Bi2Se in P-3m1 was studied in r2SCAN+rVV10, where its N(EF) including spin-orbit coupling equals 0.40 per eV per atom.
Within r²SCAN, Co3Pt in Pmm2, #25 is found to have a N(EF) including spin-orbit coupling of 0.68 per eV per atom and an E_coh with spin-orbit coupling of 4.80 eV/atom.
Within r2SCAN+rVV10, KLaAg2Sb2 in P-3m1, #164 is found to have a N(EF) including spin-orbit coupling of 0.02 per eV per atom.
La3IrPt2Sn3 in P-62m, #189 was studied in r²SCAN, where its N(EF) including spin-orbit coupling equals 0.31 per eV per atom.
Within r²SCAN, Sr8Pt2In in C2/m is found to have a N(EF) including spin-orbit coupling of 0.81 per eV per atom.
Within r²SCAN, Sr2AuSn in P4/mmm is found to have a N(EF) including spin-orbit coupling of 0.45 per eV per atom.
Ta2BP in P63/mmc was studied in r²SCAN, where its N(EF) including spin-orbit coupling equals 0.21 per eV per atom and its E_coh with spin-orbit coupling equals 7.09 eV/atom.
Within r²SCAN, NbFePt3 in C2/c, #15 is found to have a N(EF) including spin-orbit coupling of 0.57 per eV per atom and an E_coh with spin-orbit coupling of 5.81 eV/atom.
Within r2SCAN+rVV10, BaSrSn2Bi in Imm2, #44 is found to have a N(EF) including spin-orbit coupling of 0.36 per eV per atom.
Pd2Cu3Au in P4/mmm, #123 was studied in r²SCAN, where its N(EF) including spin-orbit coupling equals 0.25 per eV per atom.
Au5Sn in R32 was studied in r²SCAN, where its N(EF) including spin-orbit coupling equals 0.28 per eV per atom.
La6PtAg in I4/mmm, #139 was studied in r²SCAN, where its N(EF) including spin-orbit coupling equals 1.01 per eV per atom.
Within r²SCAN, CaRh6Sn3Si in P-6m2, #187 is found to have a N(EF) including spin-orbit coupling of 0.52 per eV per atom.
Within r²SCAN, TiAgAuZn in F-43m is found to have a N(EF) including spin-orbit coupling of 0.48 per eV per atom.
Within r²SCAN, Ta3PdAg in I4mm, #107 is found to have a N(EF) including spin-orbit coupling of 0.55 per eV per atom.
Within r²SCAN, CePt2Sn2 in P4/nmm is found to have a N(EF) including spin-orbit coupling of 0.57 per eV per atom.